DFT results

formula & space group & theory & result \\
\hline
BeZn2Hg2Te5 & Pm & r2SCAN & unit cell volume (20 atoms) 600.4 Å³ \\
UTc2 & Cmcm & r2SCAN & volume of the unit cell (Z = 8) 426.0 Å³; volume per atom 17.75 Å³ \\
FeNiAl2 & P4/mmm & PBEsol & volume of the unit cell (Z = 1) 46.18 Å³ \\
BaPdP & P63/mmc & AM05 & unit cell volume 141.4 Å³; number of formula units Z 2; volume per atom 23.56 Å³ \\
Ni3TeO6 & C2 & r²SCAN+U & unit-cell volume (20 atoms) 225.6 Å³ \\
WMoS2Se2 & P3m1 & rev-vdW-DF2 & unit cell volume 114.9 Å³; number of formula units Z 1; volume per atom 19.15 Å³ \\
CuPuCl6 & C2/m & r²SCAN+U+rVV10 & unit cell volume 410.6 Å³; number of atoms in the cell 16 \\
yttrium niobate & P2/c & PBEsol & volume of the conventional unit cell (12 atoms) 143.9 Å³ \\
α-rhodium(III) oxide & - & LAK & volume of the unit cell (hexagonal axes) 331.5 Å³; number of atoms in the cell 30; volume per atom 11.05 Å³ \\
BaPb2 & Pnma & PET-OMat-S (machine-learned potential) & cell volume 948.8 Å³; number of atoms in the cell 24; volume per atom 39.53 Å³ \\
MgLiCuSiSTe3 & P1 & r2SCAN & unit-cell volume 209.8 Å³; number of atoms in the cell 8 \\
CaPt4Au8 & I4/mmm & r2SCAN & unit-cell volume 478.4 Å³; number of atoms in the cell 26 \\
BHF2 & Cmcm & HSE06+D3 & volume of the conventional unit cell (Z = 4) 243.0 Å³; volume per atom 15.19 Å³ \\
Ta2V2Si4As3P & I4mm & GAM & cell volume V 336.5 Å³; number of formula units Z 2 \\
Cu11Mn13O32 & C2/m & r²SCAN+U & unit cell volume 1155 Å³; number of atoms in the cell 112 \\
Ge2SnF8 & C2/m & rVV10 & unit cell volume 338.9 Å³; number of atoms in the cell 22 \\
strontium copper tellurate & Fm-3m & PBE & conventional cell volume 534.5 Å³; number of formula units Z 4 \\
ordered Cs0.5Na0.5Mn2P2 & P4/mmm & r2SCAN & volume of the unit cell (10 atoms) 204.7 Å³ \\
perovskite YTiO3 & Pnma & SCAN & unit cell volume (20 atoms) 229.2 Å³ \\
HfNb3O8 & Cmmm & PBEsol & unit cell volume (Z = 2) 284.8 Å³ \\
TiCoGe & P-62m & PET-OMat-S (machine-learned potential) & unit cell volume 123.9 Å³; number of formula units Z 3 \\
PtSbS & P213 & WC & unit cell volume 237.3 Å³; number of atoms in the cell 12; volume per atom 19.78 Å³ \\
Ba20RhRu11O48 & Pm & r2SCAN & volume of the conventional unit cell 1271 Å³; number of formula units Z 1 \\
thorium sesquisulfide & Pnma & LAK & unit cell volume (20 atoms) 490.2 Å³ \\
CaHOF & Pmn21 & r²SCAN+rVV10 & unit cell volume (Z = 2) 95.78 Å³ \\
AgH2OCl & Pmma & PBEsol & cell volume V 132.4 Å³; number of atoms in the cell 10; volume per atom 13.24 Å³ \\
Mg2YPd4Al & R-3m & PET-OMat-S (machine-learned potential) & cell volume V (hexagonal axes) 414.0 Å³; number of formula units Z 3; volume per atom 17.25 Å³ \\
TiAgCuGa & F-43m & PET-OMAD-S (machine-learned potential) & unit cell volume (Z = 4) 234.4 Å³ \\
Ga5P2As2Sb & R3m & MACE-MPA-0 (machine-learned potential) & volume of the unit cell (hexagonal axes) 709.1 Å³; number of formula units Z 3; volume per atom 23.64 Å³ \\
ordered Si0.125Ge0.875 & I-42m & PBE & cell volume V 375.4 Å³; number of atoms in the cell 16; volume per atom 23.46 Å³ \\
ordered In0.5Al1.5O3 & R-3 & PBEsol & volume of the conventional unit cell (hexagonal axes) 314.1 Å³; number of atoms in the cell 30; volume per atom 10.47 Å³ \\
Ni2Pd5 & C2/m & PBEsol & cell volume V (14 atoms) 189.1 Å³ \\